First-principles data

r2SCAN+rVV10 run on BaSr5S6 (C2/m) finished: Vzz at the Ba nucleus = 0.48 ×10²¹ V/m², EFG asymmetry parameter η at the Ba site = 0.63, Ba quadrupolar coupling constant CQ (absolute value) = 2.74 MHz, highest zero-field quadrupole resonance frequency of the Ba nuclei = 1.46 MHz
r2SCAN+U run on CaCuGe2O6 (C2/c) finished: Vzz at the Ca nucleus = -2.03 ×10²¹ V/m², EFG asymmetry parameter η at the Ca site = 0.89, Ca quadrupolar coupling constant CQ (absolute value) = 2.00 MHz, highest zero-field quadrupole resonance frequency of the Ca nuclei = 0.393 MHz, Vzz at the Cu nucleus = 16.2 ×10²¹ V/m², EFG asymmetry parameter η at the Cu site = 0.08
r2SCAN run on dibarium germanate (Ba2GeO4) (Pnma) finished: Vzz at the Ge nucleus = -2.79 ×10²¹ V/m², EFG asymmetry parameter η at the Ge site = 0.91, Ge quadrupolar coupling constant CQ (absolute value) = 13.2 MHz, highest zero-field quadrupole resonance frequency of the Ge nuclei = 2.05 MHz
r2SCAN run on ordered Hf0.5Zr0.5AsS (Imm2) finished: Vzz at the Hf nucleus = 8.20 ×10²¹ V/m², EFG asymmetry parameter η at the Hf site = 0.63, Hf quadrupolar coupling constant CQ (absolute value) = 669 MHz, highest zero-field quadrupole resonance frequency of the Hf nuclei = 137 MHz, Vzz at the Zr nucleus = 2.84 ×10²¹ V/m², EFG asymmetry parameter η at the Zr site = 0.76
r2SCAN run on NbTi (P4/nmm) finished: Vzz at the Ti nucleus = -0.18 ×10²¹ V/m², EFG asymmetry parameter η at the Ti site = 0.51, Ti quadrupolar coupling constant CQ (absolute value) = 1.07 MHz, highest zero-field quadrupole resonance frequency of the Ti nuclei = 0.224 MHz, Vzz at the Nb nucleus = -2.14 ×10²¹ V/m², EFG asymmetry parameter η at the Nb site = 0.47
r2SCAN run on Co2Hf2Y (I4/mmm) finished: Vzz at the Y nucleus = 4.79 ×10²¹ V/m², EFG asymmetry parameter η at the Y site = 0.00, Vzz at the Hf nucleus = 17.9 ×10²¹ V/m², EFG asymmetry parameter η at the Hf site = 0.00, Hf quadrupolar coupling constant CQ (absolute value) = 1459 MHz, highest zero-field quadrupole resonance frequency of the Hf nuclei = 313 MHz
r2SCAN+rVV10 run on sulfur monobromide (S2Br2) (Aea2) finished: Vzz at the S nucleus = -25.4 ×10²¹ V/m², EFG asymmetry parameter η at the S site = 0.68, S quadrupolar coupling constant CQ (absolute value) = 42.7 MHz, highest zero-field quadrupole resonance frequency of the S nuclei = 22.9 MHz, Vzz at the Br nucleus = 73.0 ×10²¹ V/m², EFG asymmetry parameter η at the Br site = 0.09
r2SCAN run on NbPtRhRu (Pmmm) finished: Vzz at the Nb nucleus = -0.54 ×10²¹ V/m², Nb quadrupolar coupling constant CQ (absolute value) = 4.20 MHz, highest zero-field quadrupole resonance frequency of the Nb nuclei = 0.690 MHz, Vzz at the Ru nucleus = -3.96 ×10²¹ V/m²
r2SCAN run on Cs4Ag3CaF12 (Im-3m) finished: Vzz at the Cs nucleus = 1.82 ×10²¹ V/m², EFG asymmetry parameter η at the Cs site = 0.23, Cs quadrupolar coupling constant CQ (absolute value) = 0.151 MHz, highest zero-field quadrupole resonance frequency of the Cs nuclei = 0.032 MHz, Vzz at the Ag nucleus = -10.0 ×10²¹ V/m², EFG asymmetry parameter η at the Ag site = 0.02
r2SCAN run on OPuTl (P4/nmm) finished: Vzz at the Tl nucleus = -19.5 ×10²¹ V/m², EFG asymmetry parameter η at the Tl site = 0.14, Vzz at the O nucleus = 0.63 ×10²¹ V/m², EFG asymmetry parameter η at the O site = 0.36, O quadrupolar coupling constant CQ (absolute value) = 0.391 MHz, highest zero-field quadrupole resonance frequency of the O nuclei = 0.115 MHz
r2SCAN+U run on CuFeLa2O6 (R-3) finished: Vzz at the La nucleus = 7.88 ×10²¹ V/m², EFG asymmetry parameter η at the La site = 0.00, La quadrupolar coupling constant CQ (absolute value) = 39.2 MHz, highest zero-field quadrupole resonance frequency of the La nuclei = 8.41 MHz, Vzz at the Cu nucleus = -0.056 ×10²¹ V/m², EFG asymmetry parameter η at the Cu site = 0.00
r2SCAN+rVV10 run on AgCaPaS4 (Imma) finished: Vzz at the Ag nucleus = -2.04 ×10²¹ V/m², EFG asymmetry parameter η at the Ag site = 0.99, Vzz at the Ca nucleus = 1.28 ×10²¹ V/m², EFG asymmetry parameter η at the Ca site = 0.10, Ca quadrupolar coupling constant CQ (absolute value) = 1.26 MHz, highest zero-field quadrupole resonance frequency of the Ca nuclei = 0.270 MHz
r2SCAN+rVV10 run on Bi2Cs8Te (Immm) finished: Vzz at the Bi nucleus = -12.4 ×10²¹ V/m², EFG asymmetry parameter η at the Bi site = 0.13, Bi quadrupolar coupling constant CQ (absolute value) = 127 MHz, highest zero-field quadrupole resonance frequency of the Bi nuclei = 21.1 MHz, Vzz at the Te nucleus = 8.82 ×10²¹ V/m², EFG asymmetry parameter η at the Te site = 0.03
r2SCAN+rVV10 run on Cl6Cs2KZr (Fm-3m) finished: Vzz at the Cl nucleus = 4.25 ×10²¹ V/m², EFG asymmetry parameter η at the Cl site = 0.40, Cl quadrupolar coupling constant CQ (absolute value) = 8.40 MHz, highest zero-field quadrupole resonance frequency of the Cl nuclei = 4.31 MHz
r2SCAN run on antiperovskite CSm3Tl finished: Vzz at the Tl nucleus = 0.00 ×10²¹ V/m², Vzz at the C nucleus = 0.00 ×10²¹ V/m²
r2SCAN run on YCoRuGa2 (I-4m2) finished: Vzz at the Y nucleus = -8.56 ×10²¹ V/m², EFG asymmetry parameter η at the Y site = 0.00, Vzz at the Co nucleus = 2.18 ×10²¹ V/m², EFG asymmetry parameter η at the Co site = 0.00, Co quadrupolar coupling constant CQ (absolute value) = 22.2 MHz, highest zero-field quadrupole resonance frequency of the Co nuclei = 4.75 MHz